Calculated properties

- TiRuPdPt in Pmmm, No. 47: PBEsol lowest optical-branch frequency at the BZ center (negative for an imaginary mode) 117.0 1/cm, λ 0.391, conduction-electron mean free path at room temperature 5.323 nm
- TiRh2Al in P4/mmm, No. 123: HSE06 lowest optical-branch frequency at the BZ center (negative for an imaginary mode) 137.2 1/cm
- Sr2CoAuN in P4/mmm: PBEsol lowest optical-branch frequency at the BZ center (negative for an imaginary mode) 43.51 1/cm
- BeHg4S4Se in R3m: MACE-MPA-0 (machine-learned potential) lowest optical-branch frequency at the BZ center (negative for an imaginary mode) 17.06 1/cm
- LaLuScAg3 in I4/mmm, No. 139: MACE-MPA-0 (machine-learned potential) lowest optical-branch frequency at the BZ center (negative for an imaginary mode) 37.25 1/cm
- In3AlP3Sb in Pmm2, on the lattice of In3AlAs3Sb: PBEsol lowest optical-branch frequency at the BZ center (negative for an imaginary mode) 61.09 1/cm
- Cu2GaAlO4 in P-6m2, No. 187: r2SCAN lowest optical-branch frequency at the BZ center (negative for an imaginary mode) 36.33 1/cm, orientation-averaged phonon thermal conductivity at room temperature 31.94 W/(m·K), lattice thermal conductivity in the c direction at room temperature 39.66 W/(m·K), directionally averaged lattice thermal conductivity at room temperature without isotope scattering 32.47 W/(m·K)
- PtS (platinous sulfide) in P42/m, No. 84, +0.75% (001) biaxial strain: GFN1-xTB (tight binding) lowest optical-branch frequency at the BZ center (negative for an imaginary mode) 63.41 1/cm
- Ti5Pt3 in P-4m2, No. 115: EAM (force field) lowest optical-branch frequency at the BZ center (negative for an imaginary mode) 60.20 1/cm
- NiTaP2 in P63/mmc, No. 194: PBEsol lowest optical-branch frequency at the BZ center (negative for an imaginary mode) 97.49 1/cm, ab-plane electron-phonon resistivity at room temperature 21.34 μΩ·cm, 300 K lattice-scattering resistivity along c 9.126 μΩ·cm, λ 0.307, conduction-electron mean free path at room temperature 9.649 nm
- SbSO in I4/mmm, No. 139, [110] axis strained uniaxially by +1%: PET-MAD-S 1.6 (machine-learned potential) lowest optical-branch frequency at the BZ center (negative for an imaginary mode) -80.17 1/cm
- SrInSiH in P3m1: PBEsol lowest optical-branch frequency at the BZ center (negative for an imaginary mode) 110.6 1/cm
- CoPt4Ni in P4/mmm, +2.25% uniaxial strain along [100]: r2SCAN lowest optical-branch frequency at the BZ center (negative for an imaginary mode) 59.32 1/cm
- hcp elemental ruthenium in P63/mmc, No. 194, [11-20] axis strained uniaxially by +3%: vdW-DF3-opt2 lowest optical-branch frequency at the BZ center (negative for an imaginary mode) 190.5 1/cm
- Mo3S3Se2Te in P3m1, No. 156, [1-100] axis strained uniaxially by -0.8%: GFN1-xTB (tight binding) (remark: doubtful: it relaxed to a cell whose proportions differ from the given one's by over 8%) lowest optical-branch frequency at the BZ center (negative for an imaginary mode) 19.86 1/cm
- ZrTi5N6 in P-3m1, No. 164: PBEsol lowest optical-branch frequency at the BZ center (negative for an imaginary mode) 119.3 1/cm, ab-plane electron-phonon resistivity at room temperature 17.24 μΩ·cm, 300 K lattice-scattering resistivity along c 16.16 μΩ·cm, λ 0.668, conduction-electron mean free path at room temperature 4.418 nm
- ZnIn2SiN4 in I-42m: PBEsol lowest optical-branch frequency at the BZ center (negative for an imaginary mode) 141.2 1/cm
- MgZnSe2 in R3m, +3% biaxial strain in the (0001) plane: PBEsol lowest optical-branch frequency at the BZ center (negative for an imaginary mode) 51.52 1/cm, orientation-averaged phonon thermal conductivity at room temperature 8.623 W/(m·K), 300 K lattice thermal conductivity (LTC) transverse to the c axis 9.105 W/(m·K), lattice thermal conductivity in the c direction at room temperature 7.659 W/(m·K), directionally averaged lattice thermal conductivity at room temperature without isotope scattering 8.984 W/(m·K)
- Al2N in R-3m, No. 166: r²SCAN+D3(BJ) lowest optical-branch frequency at the BZ center (negative for an imaginary mode) 106.3 1/cm
- Ba2GaAl in R3m, No. 160, biaxially strained by +4.5% in the (0001) plane, cell otherwise fixed: PBEsol lowest optical-branch frequency at the BZ center (negative for an imaginary mode) 38.32 1/cm
- La2PdZnAs2O2 in P-4m2, No. 115, biaxially strained by +2.4% in the (110) plane, cell otherwise fixed: r2SCAN lowest optical-branch frequency at the BZ center (negative for an imaginary mode) 39.41 1/cm
- InGaSe2 in P3m1, No. 156, +4.5% shear deformation between [11-20] and [0001]: rVV10 lowest optical-branch frequency at the BZ center (negative for an imaginary mode) 14.88 1/cm
- Mg4SSe2Te in Pmm2, No. 25: LDA lowest optical-branch frequency at the BZ center (negative for an imaginary mode) 46.96 1/cm, mean high-frequency relative permittivity 4.922, n_∞ (orientational average) 2.219
- Ba5Sb2OS in P4/mmm: AM05 lowest optical-branch frequency at the BZ center (negative for an imaginary mode) -92.44 1/cm
- Ba2YAuO6 in Fm-3m, No. 225: PBEsol lowest optical-branch frequency at the BZ center (negative for an imaginary mode) 27.43 1/cm, mean high-frequency relative permittivity 5.685, orientation-averaged phonon thermal conductivity at room temperature 3.865 W/(m·K), directionally averaged lattice thermal conductivity at room temperature without isotope scattering 3.875 W/(m·K), n_∞ (orientational average) 2.384, optical birefringence (extraordinary minus ordinary) 0.000
- AgZnVO4 in I-4, No. 82, -0.8% (100) biaxial strain: HSE06 lowest optical-branch frequency at the BZ center (negative for an imaginary mode) 62.24 1/cm
- BaSr3Ni4Si4 in I4mm, No. 107, +0.75% (100) biaxial strain: PET-OMAD-S (machine-learned potential) lowest optical-branch frequency at the BZ center (negative for an imaginary mode) 56.92 1/cm
- Li2LaS3 in P-3m1, No. 164: PET-OMat-S (machine-learned potential) lowest optical-branch frequency at the BZ center (negative for an imaginary mode) -67.88 1/cm
- Nb2AuC in P63/mmc, No. 194: r2SCAN lowest optical-branch frequency at the BZ center (negative for an imaginary mode) 57.32 1/cm
- BAl3Sb4 in R3m, No. 160: r2SCAN lowest optical-branch frequency at the BZ center (negative for an imaginary mode) 44.29 1/cm
- Cu2Ag in P4/nmm, No. 129: HSE06 lowest optical-branch frequency at the BZ center (negative for an imaginary mode) 53.80 1/cm
- wurtzite cadmium(II) telluride, +1.5% shear deformation between [11-20] and [1-100]: PBEsol lowest optical-branch frequency at the BZ center (negative for an imaginary mode) 26.42 1/cm